Computed values

DFT (r2SCAN) gives tetragonal Ti$_{3}$Rh$_{2}$Pd (space group P4/mmm, No. 123) an energy above the convex hull of 24 meV/atom, a crystal binding energy relative to isolated atoms of 5.55 eV per atom, an electronic density of states at the Fermi level N(E$_{F}$) of 0.80 per eV per atom, a γ$_{bare}$ of 11.34 mJ/(mol K²) and a mass per unit volume of 8.37 g/cc.

DFT (r2SCAN) gives orthorhombic YNiZn$_{2}$ (space group Cmcm, No. 63) an energy above the convex hull of 36 meV/atom, a crystal binding energy relative to isolated atoms of 3.32 eV per atom, an electronic density of states at the Fermi level N(E$_{F}$) of 0.58 per eV per atom, a γ$_{bare}$ of 5.44 mJ/(mol K²) and a mass per unit volume of 6.63 g/cc.

PBEsol+DMFT predicts that hexagonal NiCo$_{6}$Ge (space group P$\bar{6}$m2, No. 187) ((0001) plane strained biaxially by +1.5%) has an electronic heat capacity coefficient of 97.84 mJ/(mol K²).

PBEsol+DMFT predicts that hexagonal ZrTiAl$_{6}$ (space group P$\bar{6}$m2, No. 187) has an electronic heat capacity coefficient of 14.712 mJ/(mol K²).

r2SCAN+rVV10 predicts that amorphous hafnium lanthanum titanium oxide (La/(Hf+La+Ti) = 0.19, Ti/(Hf+La+Ti) = 0.16) (remark: a learned potential made the glass) has a vibrational entropy at 300 K of 2.51 k_B per atom and a ZPE of 65.9 meV/atom.

PBEsol+DMFT predicts that NiZn2O4 (space group Imma) (-1.5% biaxial strain in the (010) plane) has an electronic heat capacity coefficient of 14.791 mJ/(mol K²).

PBEsol+DMFT predicts that tetragonal YScNb$_{2}$Ge$_{2}$ (space group P4mm, No. 99) has an electronic heat capacity coefficient of 23.430 mJ/(mol K²).

DFT (r2SCAN) gives tetragonal MgZr$_{2}$Ir$_{2}$ (space group P4/mbm, No. 127) an energy above the convex hull of 54 meV/atom, a crystal binding energy relative to isolated atoms of 6.21 eV per atom, an electronic density of states at the Fermi level N(E$_{F}$) of 0.68 per eV per atom, a γ$_{bare}$ of 8.00 mJ/(mol K²), a mass per unit volume of 10.34 g/cc and a formation energy with SOC of -0.739 eV per atom.

DFT (r2SCAN) predicts that La4In3Ga (space group P4/mmm) has an energy above the convex hull of 35 meV/atom, a crystal binding energy relative to isolated atoms of 3.85 eV per atom, an electronic density of states at the Fermi level N(E$_{F}$) of 0.42 per eV per atom, a γ$_{bare}$ of 7.92 mJ/(mol K²) and a mass per unit volume of 6.73 g/cc.

PBEsol+DMFT predicts that NbCuTe2 (space group P21/m) has an electronic heat capacity coefficient of 4.028 mJ/(mol K²).

r2SCAN+rVV10 gives Ba5P5I3 (space group C2/m) a heat capacity at constant volume (50 K) of 160 J/(mol K), a heat capacity at constant volume (100 K) of 242 J/(mol K), a heat capacity at constant volume (200 K) of 291 J/(mol K), a heat capacity at constant volume (298 K) of 307 J/(mol K), a heat capacity at constant volume (600 K) of 320 J/(mol K) and a heat capacity at constant volume (1000 K) of 322 J/(mol K).

DFT (r2SCAN) predicts that Cu$_{6}$Sn$_{5}$ with 4/10 substitution of Sn atoms by Zn has a ΔV/V on formation from the elements of -1.12 %, a formation enthalpy of -0.0137 eV/atom and an energy above the convex hull of competing phases of 0.054 eV/atom.

DFT (r2SCAN) predicts that Pt3CuSi5 (space group C2/c) has an energy above the convex hull of 22 meV/atom, a crystal binding energy relative to isolated atoms of 5.37 eV per atom, an electronic density of states at the Fermi level N(E$_{F}$) of 0.27 per eV per atom, a γ$_{bare}$ of 5.76 mJ/(mol K²), a mass per unit volume of 9.29 g/cc and a formation energy with SOC of -0.451 eV per atom.

DFT (r2SCAN) gives orthorhombic La$_{2}$RhZn$_{3}$ (space group Pmm2, No. 25) an energy above the convex hull of 40 meV/atom, a crystal binding energy relative to isolated atoms of 3.46 eV per atom, an electronic density of states at the Fermi level N(E$_{F}$) of 0.73 per eV per atom, a γ$_{bare}$ of 10.26 mJ/(mol K²) and a mass per unit volume of 7.09 g/cc.

DFT (r2SCAN) predicts that Fe2Pd5Al (space group Pbam) has an energy above the convex hull of 18 meV/atom, a crystal binding energy relative to isolated atoms of 4.56 eV per atom, an electronic density of states at the Fermi level N(E$_{F}$) of 0.46 per eV per atom, a γ$_{bare}$ of 8.72 mJ/(mol K²) and a mass per unit volume of 9.80 g/cc.

PBEsol+DMFT gives cubic PtNiAl$_{2}$ (space group Fm$\bar{3}$m, No. 225) an electronic heat capacity coefficient of 3.932 mJ/(mol K²).

r2SCAN, harmonic, at constant volume gives trigonal Ba$_{6}$PtTi$_{5}$O$_{18}$ (space group P3m1, No. 156) a C$_{V}$(298 K) from r2SCAN harmonic phonons of 600 J/(mol K).

r2SCAN+U gives orthorhombic BaEu$_{2}$Mn$_{2}$O$_{7}$ (space group Cmcm, No. 63) an energy above the convex hull of 0.0 meV/atom, an electronic density of states at the Fermi level N(E$_{F}$) of 0.62 per eV per atom, a γ$_{bare}$ of 17.5 mJ/(mol K²) and a mass per unit volume of 7.23 g/cc.

DFT (r2SCAN) predicts that Li2AgSn (space group F-43m) has an energy above the convex hull of 0.0 meV/atom, a crystal binding energy relative to isolated atoms of 2.69 eV per atom, an electronic density of states at the Fermi level N(E$_{F}$) of 0.26 per eV per atom, a γ$_{bare}$ of 2.44 mJ/(mol K²), a mass per unit volume of 5.70 g/cc and a formation energy with SOC of -0.374 eV per atom.

DFT (r2SCAN) gives cubic ScNi$_{4}$Rh (space group F$\bar{4}$3m, No. 216) an energy above the convex hull of 50 meV/atom, a crystal binding energy relative to isolated atoms of 4.99 eV per atom, an electronic density of states at the Fermi level N(E$_{F}$) of 1.01 per eV per atom, a γ$_{bare}$ of 14.34 mJ/(mol K²) and a mass per unit volume of 8.48 g/cc.

DFT (r2SCAN) predicts that orthorhombic Ca$_{6}$Ag$_{2}$Ga (space group Fmmm, No. 69) has an energy above the convex hull of 38 meV/atom, a crystal binding energy relative to isolated atoms of 2.60 eV per atom, an electronic density of states at the Fermi level N(E$_{F}$) of 0.56 per eV per atom, a γ$_{bare}$ of 11.97 mJ/(mol K²) and a mass per unit volume of 3.17 g/cc.

DFT-PBEsol gives TaRhSn (space group F-43m) a lowest Γ-point phonon frequency excluding acoustic modes (imaginary reported as negative) of 163.7 cm⁻¹, an average linear thermal expansion coefficient at 300 K of 6.123 ×10⁻⁶ K⁻¹, a Grüneisen parameter at 300 K of 1.643, a heat capacity at constant pressure (300 K) of 71.40 J/(mol K) and an entropy at 298.15 K of 99.90 J/(mol K).

DFT (r2SCAN) gives cubic AgCo$_{2}$S$_{4}$ (space group Fd$\bar{3}$m, No. 227) an energy above the convex hull of 29 meV/atom, a crystal binding energy relative to isolated atoms of 3.85 eV per atom, an electronic density of states at the Fermi level N(E$_{F}$) of 0.56 per eV per atom, a γ$_{bare}$ of 9.24 mJ/(mol K²) and a mass per unit volume of 5.14 g/cc.

DFT (r2SCAN) predicts that tetragonal Ti$_{4}$RhGa$_{3}$ (space group P4/mmm, No. 123) has an energy above the convex hull of 122 meV/atom, a crystal binding energy relative to isolated atoms of 4.59 eV per atom, an electronic density of states at the Fermi level N(E$_{F}$) of 0.82 per eV per atom, a γ$_{bare}$ of 15.36 mJ/(mol K²) and a mass per unit volume of 6.77 g/cc.

PBEsol+DMFT predicts that the monoclinic RuCo$_{2}$Ni$_{2}$Al$_{5}$(11$\bar{2}$0) surface (space group Cm, No. 8) (film 6.1 angstroms in thickness) has an electronic heat capacity coefficient of 30.42 mJ/(mol K²).

PBEsol+DMFT predicts that hexagonal nickel nitride (Ni3N) (space group P$\bar{6}$m2, No. 187) has an electronic heat capacity coefficient of 28.372 mJ/(mol K²).

DFT (r2SCAN) predicts that orthorhombic BaSc$_{2}$S$_{4}$ (space group Pnma, No. 62) has a heat capacity at constant volume (50 K) of 34.3 J/(mol K), a heat capacity at constant volume (100 K) of 93.1 J/(mol K), a heat capacity at constant volume (200 K) of 144.9 J/(mol K), a heat capacity at constant volume (298 K) of 159.6 J/(mol K), a heat capacity at constant volume (600 K) of 170.8 J/(mol K) and a heat capacity at constant volume (1000 K) of 172.9 J/(mol K).

PBEsol+DMFT gives tetragonal TaCo$_{2}$B$_{2}$ (space group I4/mmm, No. 139) an electronic heat capacity coefficient of 7.575 mJ/(mol K²).

r2SCAN+rVV10 predicts that rhombohedral La$_{8}$GeSb$_{3}$Te$_{4}$ (space group R$\bar{3}$m, No. 166) has an energy above the convex hull of 5 meV/atom, a crystal binding energy relative to isolated atoms of 5.19 eV per atom, an electronic density of states at the Fermi level N(E$_{F}$) of 0.42 per eV per atom, a γ$_{bare}$ of 15.7 mJ/(mol K²), a mass per unit volume of 6.30 g/cc and a formation energy with SOC of -1.674 eV per atom.

DFT (r2SCAN) predicts that orthorhombic Ba$_{2}$Ta$_{2}$O$_{7}$ (space group Cmcm, No. 63) has a heat capacity at constant volume (50 K) of 48 J/(mol K), a heat capacity at constant volume (100 K) of 108 J/(mol K), a heat capacity at constant volume (200 K) of 183 J/(mol K), a heat capacity at constant volume (298 K) of 219 J/(mol K), a heat capacity at constant volume (600 K) of 256 J/(mol K) and a heat capacity at constant volume (1000 K) of 267 J/(mol K).

PBEsol+DMFT predicts that the hexagonal Ta$_{2}$NbVN$_{4}$(11$\bar{2}$0) surface (space group P$\bar{6}$m2, No. 187) (film 4.3 angstroms in thickness) has an electronic heat capacity coefficient of 12.288 mJ/(mol K²).

DFT (r2SCAN) predicts that cubic InGa$_{7}$As$_{8}$ (space group F$\bar{4}$3m, No. 216) has an equilibrium volume at 300 K of 23.61 Å³/atom, a theoretical density at a temperature of 300 K of 5.28 g/cc, a static bulk modulus of 70 GPa, a bulk modulus (0 K) of 69 GPa, a bulk modulus (300 K) of 68 GPa and a C$_{p}$(300 K) of 374 J/(mol K).